- Ca2Ga3Ge (Pmm2, #25): DFT-r2SCAN K_0 56 GPa
- K3Na3O2S (Cm): MACE-MPA-0 (machine-learned potential) K_0 19 GPa
- Sc2ZnGeO6 (R3, #146): rigid-ion Morse (force field) K_0 174 GPa
- CrF5 (chromium(V) fluoride) (P2_1, #4): r²SCAN+U+rVV10 K_0 15 GPa